DFT results

According to r²SCAN, tetragonal NdAs2O4Cl (P4/mmm, no. 123) has a volume of 14.5 Å³ per atom.